Within HSE06 with spin–orbit coupling, Cu2MoO4 (space group Fd-3m) is found to have a undoped conductivity over relaxation time (900 K) of 0.00010 ×10¹⁸ per Ω m s.
AgTaS<sub>3</sub> (space group #63) was studied in r2SCAN with spin–orbit coupling (remark: The undoped crystal's own electrons and holes change the coefficient by 10 μV/K or more up to 10¹⁹ per cm³ at 300 K, up to 10²⁰ at 600 K and up to 10²⁰ at 900 K, and the second set's often at heavier doping and lower temperature too. Those values hang on the gap, and on giving electrons and holes the same relaxation time. r2SCAN usually makes a gap too narrow. HSE06 gives these bands a gap of 0.41 eV), where its undoped conductivity over relaxation time (c, 300 K) equals 1.4 ×10¹⁸ per Ω m s, its undoped conductivity over relaxation time (c, 600 K) equals 4.1 ×10¹⁸ per Ω m s and its undoped conductivity over relaxation time (c, 900 K) equals 7.4 ×10¹⁸ per Ω m s.
NaBeAs (space group P63/mmc) was studied in r2SCAN with spin–orbit coupling, where its undoped conductivity over relaxation time (a, 900 K) equals 0.0012 ×10¹⁸ per Ω m s and its undoped conductivity over relaxation time (c, 900 K) equals 0.00044 ×10¹⁸ per Ω m s.
Within HSE06 with spin–orbit coupling, Y<sub>4</sub>SnTe<sub>4</sub> (space group #12) is found to have a undoped conductivity over relaxation time (best conducting, 300 K) of 25 ×10¹⁸ per Ω m s, a undoped conductivity over relaxation time (best conducting, 600 K) of 27 ×10¹⁸ per Ω m s, a undoped conductivity over relaxation time (best conducting, 900 K) of 32 ×10¹⁸ per Ω m s, a undoped conductivity over relaxation time (second, 300 K) of 12 ×10¹⁸ per Ω m s, a undoped conductivity over relaxation time (second, 600 K) of 13 ×10¹⁸ per Ω m s and a undoped conductivity over relaxation time (second, 900 K) of 16 ×10¹⁸ per Ω m s.
Ga<sub>2</sub>SbP (space group #122) was studied in r2SCAN with spin–orbit coupling (remark: The undoped crystal's own electrons and holes change the coefficient by 10 μV/K or more up to 10¹⁸ per cm³ at 900 K, and the second set's often at heavier doping and lower temperature too. Those values hang on the gap, and on giving electrons and holes the same relaxation time. r2SCAN usually makes a gap too narrow. HSE06 gives these bands a gap of 1.53 eV), where its undoped conductivity over relaxation time (a, 600 K) equals 0.00014 ×10¹⁸ per Ω m s, its undoped conductivity over relaxation time (a, 900 K) equals 0.011 ×10¹⁸ per Ω m s, its undoped conductivity over relaxation time (c, 600 K) equals 0.00013 ×10¹⁸ per Ω m s and its undoped conductivity over relaxation time (c, 900 K) equals 0.010 ×10¹⁸ per Ω m s.
Within HSE06 with spin–orbit coupling, YSc2N3 (space group P-3m1) is found to have a undoped conductivity over relaxation time (600 K) of 0.0011 ×10¹⁸ per Ω m s and a undoped conductivity over relaxation time (900 K) of 0.042 ×10¹⁸ per Ω m s.
Pt3In2 (space group P63/mmc) was studied in r2SCAN with spin–orbit coupling (remark: The undoped crystal's own electrons and holes change the coefficient by 10 μV/K or more up to 10²¹ per cm³ at 300 K, up to 10²¹ at 600 K and up to 10²¹ at 900 K, and the second set's often at heavier doping and lower temperature too. Those values, of which some even have their sign reversed, hang on the overlap, and on giving electrons and holes the same relaxation time), where its undoped conductivity over relaxation time (300 K) equals 110 ×10¹⁸ per Ω m s, its undoped conductivity over relaxation time (600 K) equals 110 ×10¹⁸ per Ω m s and its undoped conductivity over relaxation time (900 K) equals 120 ×10¹⁸ per Ω m s.
Sr6Cu(CN2)2N3 (space group P21/c) was studied in r2SCAN with spin–orbit coupling (remark: The undoped crystal's own electrons and holes change the coefficient by 10 μV/K or more up to 10¹⁸ per cm³ at 900 K, and the second set's often at heavier doping and lower temperature too. Those values hang on the gap, and on giving electrons and holes the same relaxation time. r2SCAN usually makes a gap too narrow. HSE06 gives these bands a gap of 2.31 eV; The holes are so heavy that they may hop rather than move in bands, which the calculation assumes), where its undoped conductivity over relaxation time (best conducting, 900 K) equals 0.0026 ×10¹⁸ per Ω m s, its undoped conductivity over relaxation time (second, 900 K) equals 0.0014 ×10¹⁸ per Ω m s and its undoped conductivity over relaxation time (third, 900 K) equals 0.00029 ×10¹⁸ per Ω m s.
indium monosulfide (space group #187) was studied in HSE06 with spin–orbit coupling, where its undoped conductivity over relaxation time (900 K) equals 0.00015 ×10¹⁸ per Ω m s.
Mg<sub>2</sub>TiTa<sub>2</sub>N<sub>6</sub> (space group #12) was studied in HSE06 with spin–orbit coupling, where its undoped conductivity over relaxation time (900 K) equals 0.00028 ×10¹⁸ per Ω m s.
Within r2SCAN with spin–orbit coupling, DyPdSb (space group #186) (remark: The undoped crystal's own electrons and holes change the coefficient by 10 μV/K or more up to 10²⁰ per cm³ at 300 K, up to 10²⁰ at 600 K and up to 10²⁰ at 900 K, and the second set's often at heavier doping and lower temperature too. Those values, of which some even have their sign reversed, hang on the overlap, and on giving electrons and holes the same relaxation time. In the DFT code and without spin-orbit coupling, HSE06 gives these bands no gap) is found to have a undoped conductivity over relaxation time (a, 300 K) of 27 ×10¹⁸ per Ω m s, a undoped conductivity over relaxation time (a, 600 K) of 31 ×10¹⁸ per Ω m s, a undoped conductivity over relaxation time (a, 900 K) of 36 ×10¹⁸ per Ω m s, a undoped conductivity over relaxation time (c, 300 K) of 13 ×10¹⁸ per Ω m s, a undoped conductivity over relaxation time (c, 600 K) of 15 ×10¹⁸ per Ω m s and a undoped conductivity over relaxation time (c, 900 K) of 18 ×10¹⁸ per Ω m s.
Within HSE06 with spin–orbit coupling, AgCuTiTe<sub>3</sub> (space group #12) is found to have a undoped conductivity over relaxation time (best conducting, 300 K) of 0.00093 ×10¹⁸ per Ω m s, a undoped conductivity over relaxation time (best conducting, 600 K) of 0.17 ×10¹⁸ per Ω m s, a undoped conductivity over relaxation time (best conducting, 900 K) of 1.2 ×10¹⁸ per Ω m s, a undoped conductivity over relaxation time (second, 300 K) of 0.00060 ×10¹⁸ per Ω m s, a undoped conductivity over relaxation time (second, 600 K) of 0.12 ×10¹⁸ per Ω m s and a undoped conductivity over relaxation time (second, 900 K) of 0.76 ×10¹⁸ per Ω m s.
Y<sub>5</sub>ScN<sub>6</sub> (space group #12) was studied in r2SCAN with spin–orbit coupling (remark: The undoped crystal's own electrons and holes change the coefficient by 10 μV/K or more up to 10¹⁸ per cm³ at 600 K and up to 10¹⁹ at 900 K, and the second set's often at heavier doping and lower temperature too. Those values, of which some even have their sign reversed, hang on the gap, and on giving electrons and holes the same relaxation time. r2SCAN usually makes a gap too narrow. HSE06 gives these bands a gap of 1.05 eV), where its undoped conductivity over relaxation time (300 K) equals 0.00011 ×10¹⁸ per Ω m s, its undoped conductivity over relaxation time (600 K) equals 0.055 ×10¹⁸ per Ω m s and its undoped conductivity over relaxation time (900 K) equals 0.57 ×10¹⁸ per Ω m s.
Ca3GeO (space group Pnma) was studied in HSE06 with spin–orbit coupling, where its undoped conductivity over relaxation time (a, 300 K) equals 4.3e-06 ×10¹⁸ per Ω m s, its undoped conductivity over relaxation time (a, 600 K) equals 0.0075 ×10¹⁸ per Ω m s, its undoped conductivity over relaxation time (a, 900 K) equals 0.12 ×10¹⁸ per Ω m s and its undoped conductivity over relaxation time (b, 900 K) equals 0.12 ×10¹⁸ per Ω m s.
Ru<sub>2</sub>SbAs<sub>3</sub> (space group #6) was studied in HSE06 with spin–orbit coupling, where its undoped conductivity over relaxation time (third, 300 K) equals 6.2e-06 ×10¹⁸ per Ω m s, its undoped conductivity over relaxation time (third, 600 K) equals 0.012 ×10¹⁸ per Ω m s and its undoped conductivity over relaxation time (third, 900 K) equals 0.20 ×10¹⁸ per Ω m s.
magnesium tetraboride (space group #62) was studied in HSE06 with spin–orbit coupling, where its undoped conductivity over relaxation time (600 K) equals 0.012 ×10¹⁸ per Ω m s and its undoped conductivity over relaxation time (900 K) equals 0.18 ×10¹⁸ per Ω m s.